First-principles data

Calculations on Cs4CoCl6 (Cc) with r²SCAN+U+rVV10 yield a ⟨q_Bader⟩(Cs) of 0.86 e, a ⟨q_Bader⟩(Co) of 1.19 e and a ⟨q_Bader⟩(Cl) of -0.77 e.

Calculations on TlGeICl2 (Cm) with r²SCAN+rVV10 yield a ⟨q_Bader⟩(Tl) of 0.75 e, a ⟨q_Bader⟩(Ge) of 1.03 e, a ⟨q_Bader⟩(I) of -0.48 e and a ⟨q_Bader⟩(Cl) of -0.65 e.

With r2SCAN meta-GGA, we obtain for ZrCr2Al4 (I4/mmm) a ⟨q_Bader⟩(Zr) of 1.07 e, a ⟨q_Bader⟩(Cr) of -0.13 e and a ⟨q_Bader⟩(Al) of -0.21 e.

Calculations on MnAl2Te4 (I-42m) with r²SCAN+rVV10 yield a ⟨q_Bader⟩(Mn) of 0.95 e, a ⟨q_Bader⟩(Al) of 1.98 e and a ⟨q_Bader⟩(Te) of -1.23 e.

Calculations on Na2MnTe3 (C2/m) with r²SCAN+rVV10 yield a ⟨q_Bader⟩(Na) of 0.84 e, a ⟨q_Bader⟩(Mn) of 0.94 e and a ⟨q_Bader⟩(Te) of -0.87 e.

Calculations on TbCo6Ge6 (P6/mmm) with r2SCAN meta-GGA yield a ⟨q_Bader⟩(Tb) of 1.50 e, a ⟨q_Bader⟩(Co) of -0.13 e and a ⟨q_Bader⟩(Ge) of -0.12 e.

With r²SCAN+rVV10, we obtain for Ni3RhTe8 (C2/m) a ⟨q_Bader⟩(Ni) of 0.07 e, a ⟨q_Bader⟩(Rh) of -0.23 e and a ⟨q_Bader⟩(Te) of 0.00 e.

With r2SCAN meta-GGA, we obtain for Nb3Ni3C (Fd-3m) a ⟨q_Bader⟩(Nb) of 1.25 e, a ⟨q_Bader⟩(Ni) of -0.60 e and a ⟨q_Bader⟩(C) of -1.94 e.

Calculations on La2MoO6 (I-42m) with r2SCAN meta-GGA yield a ⟨q_Bader⟩(La) of 2.18 e, a ⟨q_Bader⟩(Mo) of 2.73 e and a ⟨q_Bader⟩(O) of -1.18 e.

Calculations on VWRh6 (P-6m2) with r2SCAN meta-GGA yield a ⟨q_Bader⟩(V) of 1.29 e, a ⟨q_Bader⟩(W) of 1.11 e and a ⟨q_Bader⟩(Rh) of -0.40 e.

Calculations on NaAm3I8 (R-3m) with r²SCAN+rVV10 yield a ⟨q_Bader⟩(Na) of 0.86 e, a ⟨q_Bader⟩(Am) of 1.53 e and a ⟨q_Bader⟩(I) of -0.68 e.

With r2SCAN meta-GGA, we obtain for FeRhIrPd (P4mm) a ⟨q_Bader⟩(Fe) of 0.71 e, a ⟨q_Bader⟩(Rh) of 0.06 e, a ⟨q_Bader⟩(Ir) of -0.43 e and a ⟨q_Bader⟩(Pd) of -0.34 e.

Calculations on Pb3Ga10GeO20 (C2/m) with r2SCAN meta-GGA yield a ⟨q_Bader⟩(Pb) of 1.45 e, a ⟨q_Bader⟩(Ga) of 1.96 e, a ⟨q_Bader⟩(Ge) of 2.53 e and a ⟨q_Bader⟩(O) of -1.32 e.

With r²SCAN+rVV10, we obtain for SnC5ONH4SCl (P-1) a ⟨q_Bader⟩(N) of -0.74 e, a ⟨q_Bader⟩(H) of 0.12 e, a ⟨q_Bader⟩(Sn) of 1.25 e, a ⟨q_Bader⟩(C) of 0.13 e, a ⟨q_Bader⟩(O) of -0.72 e and a ⟨q_Bader⟩(S) of -0.21 e.

With r2SCAN meta-GGA, we obtain for AuGe2SiP4 (Fmm2) a ⟨q_Bader⟩(Au) of -0.19 e, a ⟨q_Bader⟩(Ge) of 0.69 e, a ⟨q_Bader⟩(Si) of 2.04 e and a ⟨q_Bader⟩(P) of -0.81 e.

Calculations on Ti3Fe4Ge2Si2 (Immm) with r2SCAN meta-GGA yield a ⟨q_Bader⟩(Ti) of 1.39 e, a ⟨q_Bader⟩(Fe) of -0.19 e, a ⟨q_Bader⟩(Ge) of -1.13 e and a ⟨q_Bader⟩(Si) of -0.57 e.